First-principles data

r2SCAN meta-GGA run on PbHg2S3 (space group Cc) (remark: doubtful: the cell's symmetry or starting geometry may have kept it from a lower structure) finished: lowest ω_opt(Γ) (< 0 if imaginary) = 12.40 cm⁻¹
r2SCAN with spin–orbit coupling run on inverse spinel MgIn2O4 (space group Imma), positive charge carriers (holes) finished: Seebeck coefficient (1e+18 cm⁻³ doping, 900 K) = 890 μV K⁻¹, Seebeck coefficient (1e+19 cm⁻³ doping, 900 K) = 692 μV K⁻¹, Seebeck coefficient (1e+20 cm⁻³ doping, 900 K) = 494 μV K⁻¹, Seebeck coefficient (1e+21 cm⁻³ doping, 900 K) = 296 μV K⁻¹
r2SCAN+rVV10 run on K2USnTe4 (space group P2/m) finished: shortest U–Te bond length = 3.03 angstrom, shortest Sn–Te bond length = 3.17 angstrom, shortest K–Te bond length = 3.45 angstrom
M06-2X run on InYAl2N4 (space group P3m1), +3% biaxial strain in the (0001) plane finished: computed Eg = 5.10 eV
r2SCAN meta-GGA run on TaPd2Pt (space group I-4m2) finished: N(EF) = 0.32 per eV per atom
r2SCAN meta-GGA run on GaPO3S (space group P1) finished: stiffness coefficient c11 = 60.6 GPa, stiffness coefficient c12 = 11.5 GPa, stiffness coefficient c13 = 11.0 GPa, stiffness coefficient c22 = 66.5 GPa, stiffness coefficient c23 = 18.4 GPa, stiffness coefficient c33 = 71.9 GPa
DFT (PBEsol) run on VAg3 (space group Pm-3m) (remark: without LO-TO splitting) finished: maximum zone-center phonon frequency (no LO-TO splitting) = 197 cm⁻¹
Meep, on r2SCAN run on LaAu11Al (space group C2/m) finished: wire-grid polarization extinction ratio (PER) at 365 nm = 22.2 dB, wire grid polariser transmission at 365 nm = 65 %
r2SCAN with HSE06 band edges run on xenotime YPO4, magnesium dopant on an yttrium site, in the growth that favours it most (remark: further charges may be stable) finished: defect formation energy at mid-gap = -0.29 eV
HSE06 hybrid DFT run on ScPt2Zn (space group I4/mmm), -0.75% uniaxial strain along [100] (remark: without LO-TO splitting) finished: maximum zone-center phonon frequency (no LO-TO splitting) = 274 cm⁻¹
HSE06 hybrid DFT run on MgGa2S4 (space group P-42m) finished: computed Eg = 3.22 eV
r2SCAN+rVV10 run on Zr3Ge (100) with a Zr3Si (100) overlayer finished: work of separation W_sep = 4.37 J m-2, shortest distance across the interface = 2.75 angstrom, work function difference (Zr3Si minus Zr3Ge) = 0.301 eV
r2SCAN meta-GGA run on La2SiO4Te (space group Pbcm) finished: dimensionless Fröhlich coupling strength for electrons = 5.77, Fröhlich coupling constant α for holes = 3.12, hole polaron stabilization energy = 123 meV, effective LO phonon energy ħω_LO = 37 meV
r2SCAN meta-GGA run on Au3Mg4 (space group I4/mmm) finished: ΔEf = -0.46 eV/atom
HSE06 hybrid DFT run on ilmenite-type ZnTiO3 (space group R-3), (0001) surface, ending in Zn over 3 O, from the bulk band edges finished: surface IP = 7.31 eV
r2SCAN+rVV10 run on Hg2SiSe4 (space group I-4) finished: atomic volume = 25.8 A^3/atom
r2SCAN+rVV10 shifted to the HSE06 gap run on C14H10F3NO (space group P-1) finished: index of refraction at 589 nm for polarization perpendicular to the ac-plane = 1.60, refractive index n at 8° from [100] (λ = 589 nm) = 1.88, refractive index at 16° from [001] at a wavelength of 589 nm = 2.06
r2SCAN+rVV10 run on MoO3 (space group Cmcm) finished: ⟨V_Bader⟩(Mo) = 9.0 Å^3, ⟨V_Bader⟩(O) = 13.4 Å^3
DFT (PBEsol) run on SrGe2Bi (space group P4/mmm) finished: lowest ω_opt(Γ) (< 0 if imaginary) = -61.22 cm⁻¹
r2SCAN meta-GGA run on Sc2TiO5 (space group Cm) finished: computed Eg = 3.78 eV
r2SCAN with HSE06 band edges run on CuAuIn2S4 (space group Fmm2), sulfur interstitial, in the growth that favours it most finished: E_form at the VBM (q = 0) = 1.62 eV, E_form at the VBM (q = -1) = 3.54 eV, E_form at the VBM (q = -2) = 5.36 eV
MACE-MPA-0 (machine-learned potential) run on MnWPt10 (space group C2/m) (remark: not the ground state) finished: ΔEf = -0.25 eV/atom
HSE06 hybrid DFT run on zircon-type ZrSiO4, silicon–oxygen divacancy (remark: v_O–v_Si(+2) can rearrange into a lower defect; the host may rearrange around v_O–v_Si(+2); v_O–v_Si can rearrange into a lower defect) finished: net magnetic moment of the defect with charge +2 = 2 Bohr magnetons
r2SCAN meta-GGA run on SrLaCuSi3 (space group Fmmm) finished: ⟨V_Bader⟩(Sr) = 18.7 Å^3, ⟨V_Bader⟩(La) = 23.4 Å^3, ⟨V_Bader⟩(Cu) = 18.6 Å^3, ⟨V_Bader⟩(Si) = 23.8 Å^3
r2SCAN meta-GGA run on TiPd6Au5 (space group Cmmm) finished: N_3d(EF) of Ti in states/(eV·Ti atom) = 0.83, N_4d(EF) of Pd in states/(eV·Pd atom) = 0.27, N_5d(EF) of Au in states/(eV·Au atom) = 0.12
r2SCAN meta-GGA run on Ge3SeTe2 (space group P3m1) finished: atomic volume = 26.5 A^3/atom
r2SCAN+rVV10 run on BaLaCuSe2S (space group Cmcm) finished: largest phonon frequency in the Brillouin zone = 306 cm⁻¹, average phonon wavenumber = 131 cm⁻¹, Debye temperature from the first moment of the phonon density of states = 252 K, width of the widest forbidden frequency range between phonon bands = 27 cm⁻¹, phonon zero-point energy EZP = 24.4 meV per atom, constant-volume specific heat capacity at 298 K = 0.271 J/g·K
r2SCAN+rVV10 run on amorphous In11Ag7Se52Te30 (remark: a learned potential made the glass; its conductivities tend to be high) finished: 300 K min. thermal conductivity (Cahill-Pohl) = 0.29 W/m-K, glass-limit thermal conductivity from Cahill's formula for T ≫ ΘD = 0.29 W/m-K, longitudinal sound velocity = 2.45 km/s, vT = 1.29 km/s
r2SCAN meta-GGA run on MgV2S4 (space group Pnnm) finished: largest atomic magnetic moment = 1.20 Bohr magnetons, μ0M = 0.00 T, energy of the lowest non-ferromagnetic order relative to the ferromagnetic state = -73 meV per magnetic atom
HSE06 hybrid DFT run on Li6UO6 (space group R-3m) finished: electronic dielectric constant = 2.90, refractive index n = 1.70, birefringence magnitude = 0.062, reflectance R (hν < Eg) = 0.068, electronic polarizability αe = 13.8 Å³ per formula unit
HSE06 hybrid DFT run on TaV2C2 (space group R-3m) finished: lowest ω_opt(Γ) (< 0 if imaginary) = 156.9 cm⁻¹
DFT (PBEsol) run on MnFeCoNi (space group I-4m2) finished: ΔEf = 0.02 eV/atom